Within r2SCAN, the (101̄1) facet of Li₉Al₄Sn₅ (P3̄m1) (terminated by half a plane of Sn, with Li beneath and, on the other side, terminated by half a plane of Sn, with Li and Li beneath) is found to have an average surface energy of 0.50 J m-2 and a mean surface stress (fxx + fyy)/2 (tension positive) of 1.4 N/m.

Within r2SCAN, the (0001) facet of Sc₃AuGa₅ (P6̄2m) (Sc₃Au-terminated, with 5 Ga beneath and, on the other side, terminated by 5 Ga, with Sc₃Au beneath) is found to have an average surface energy of 1.65 J m-2 and a mean surface stress (fxx + fyy)/2 (tension positive) of 2.0 N/m.

The (0001) facet of PrPdPb (P6̄2m) (Pr₃Pd-terminated, with Pd₂Pb₃ beneath and, on the other side, Pd₂Pb₃-terminated, with Pr₃Pd beneath) was studied in r2SCAN, where its average surface energy equals 1.19 J m-2 and its mean surface stress (fxx + fyy)/2 (tension positive) equals 0.7 N/m.

The (111) facet of Ti₃InN (Pm3̄m) (Ti₃In-terminated, with N beneath and, on the other side, N-terminated, with Ti₃In beneath) was studied in r2SCAN, where its average surface energy equals 1.87 J m-2 and its mean surface stress (fxx + fyy)/2 (tension positive) equals 1.1 N/m.

Within r2SCAN, the (101) surface of Cu2InAlSe4 (I-4) (ending in Se over In, Se and Al and, on the other side, ending in Cu over Se) is found to have an average surface energy of 0.43 J m-2 and a mean surface stress (fxx + fyy)/2 (tension positive) of 0.1 N/m.

Within r2SCAN, the (11-21) surface of LaPdTl (P-62m) (ending in PdTl over La and, on the other side, ending in 2 Pd over 2 La) is found to have an average surface energy of 0.89 J m-2 and a mean surface stress (fxx + fyy)/2 (tension positive) of 1.1 N/m.

The (001) surface of Ti3B2 (P4/mbm) (ending in 2 Ti over TiB2 and, on the other side, ending in TiB2 over 2 Ti) was studied in r2SCAN, where its average surface energy equals 2.68 J m-2 and its mean surface stress (fxx + fyy)/2 (tension positive) equals 3.1 N/m.

Within r2SCAN, the (10-10) surface of TmPtP (P-6m2) (ending in Tm over Pt and, on the other side, ending in P over Pt) is found to have an average surface energy of 1.68 J m-2 and a mean surface stress (fxx + fyy)/2 (tension positive) of 3.0 N/m.